DFT results

Task: estimate the GGA-PBEsol result for AgMgCl3 (#162) (biaxially strained by +2.4% in the (11-20) plane, cell otherwise fixed).
Answer: lowest optical phonon at the zone centre (negative if imaginary) 38.63 cm⁻¹, mean electronic relative permittivity 3.419 and long-wavelength refractive index (mean over directions) 1.849

Task: estimate the EAM (force field) result for TaPt3 (Pm-3m).
Answer: lowest optical phonon at the zone centre (negative if imaginary) 85.90 cm⁻¹